Computed values

Task: estimate the r2SCAN meta-GGA result for Mo (P63/mmc).
Answer: volume of the conventional unit cell 32.06 Å³ and number of atoms in the cell 2

Q: What does GGA-PBEsol give for Ca4BiSbO (No. 107)?
A: The volume of the unit cell is 355.0 Å³, the number of atoms in the cell is 14 and the volume per atom is 25.36 Å³.